DFT results

CoPt3 (C2/m); DFT (r2SCAN); per-atom electron population of the occupied Co(3d) states: 7.6; DOS-weighted average of E − EF over occupied Co 3d states: -2.62 eV; per-atom electron population of the occupied Pt(5d) states: 9.0; DOS-weighted average of E − EF over occupied Pt 5d states: -3.58 eV
Ge2Te3 (C2/m); r2SCAN+rVV10; incompressibility: 12 GPa
Y5As4S (Immm); DFT (r2SCAN); single-crystal elastic constant C44: 45.6 GPa; single-crystal elastic constant C55: 83.3 GPa; single-crystal elastic constant C66: 46.4 GPa
amorphous Ta31Ge30Si24Nb15 oxide; r2SCAN+rVV10 (remark: a learned potential made the glass; the cells have voids; this method failed its lab check; its conductivities tend to be low); vibrational thermal conductivity at 600 K in the Allen–Feldman model: 0.722 W/mK
Mn6Te5S (R32); MS1 (remark: not the ground state; doubtful: it relaxed to a cell whose proportions differ from the given one's by over 8%); ΔHf: -0.35 eV atom⁻¹
LaDyO3 (Pnma); r2SCAN+rVV10; density ρ: 7.67 g cm⁻³; energy relative to the most stable decomposition products: 13 meV/atom
YBi3V4O16 (C222), electrons; HSE06 + spin-orbit coupling; Seebeck coefficient (1e+18 cm⁻³ doping, 900 K): -764 μV/K; Seebeck coefficient (1e+19 cm⁻³ doping, 900 K): -566 μV/K; Seebeck coefficient (1e+20 cm⁻³ doping, 900 K): -367 μV/K; Seebeck coefficient (1e+21 cm⁻³ doping, 900 K): -169 μV/K
ordered ZnP0.5Sb1.5 (Cmc2_1); DFT (r2SCAN); density ρ: 5.321 g cm⁻³; ⟨dNN⟩: 2.577 Å; unit-cell parameter a: 12.79 Å; length of lattice vector b: 7.317 Å; c lattice constant: 7.027 Å; mean first-shell distance ⟨R⟩ for the Sb site: 2.578 Å
Ba2HgNpS6 (P21/c); r2SCAN+rVV10; atomic volume: 26.7 Å^3/atom
TaGeSb (P4/nmm); DFT (r2SCAN) (remark: metallic, and in good metals electrons carry most of the heat); electronic heat conductivity λe at 300 K by the Wiedemann–Franz–Lorenz law: 16 W/mK; ratio of bulk modulus to shear modulus: 1.53; longitudinal acoustic velocity: 4.86 km s⁻¹; shear wave velocity: 2.87 km s⁻¹; mean sound velocity vm: 3.18 km s⁻¹; θD: 355 K; theoretical minimum κL: 0.83 W/mK
YScPd4Ga2 (P-6m2); DFT (r2SCAN); average Bader volume of Y: 15.0 Å³; average Bader volume of Sc: 11.2 Å³; average Bader volume of Pd: 21.1 Å³; average Bader volume of Ga: 15.9 Å³
CaRu2Si2 (Fddd); DFT (r2SCAN); ΔHf: -0.75 eV atom⁻¹
La4PdSe2S (P2/m); r2SCAN+rVV10; width of the photon-energy range with hyperbolic dispersion: 0.00 eV; mean imaginary dielectric constant ε₂ due to interband transitions at wavelengths of 800 to 2500 nm: 21
SnTaNbO6 (P-31c); DFT (r2SCAN); electron DOS mass mde: 2.5 m_0; Nc at 300 K: 9.7e+19 cm⁻³; gap to the next-higher conduction band: 0.11 eV; mh: 0.63 m_0; hole DOS effective mass: 0.62 m_0; effective density of states for holes at T = 300 K: 1.2e+19 cm⁻³
YIrAl (Pnma); DFT (r2SCAN); Vzz(Y): 3.70 ×10²¹ V/m²; EFG asymmetry parameter η at the Y site: 0.54; Vzz(Al): -1.41 ×10²¹ V/m²; EFG asymmetry parameter η at the Al site: 0.26; Al quadrupolar coupling constant CQ (absolute value): 4.98 MHz; highest nuclear quadrupole resonance frequency of aluminum: 1.47 MHz
CmIO5 (C2/c); DFT (r2SCAN); energy above hull (E_hull): 24 meV/atom; cohesion energy: 4.22 eV atom⁻¹; density ρ: 7.39 g cm⁻³; net magnetisation: 0.00 μB per formula unit; formation energy with SOC: -1.444 eV atom⁻¹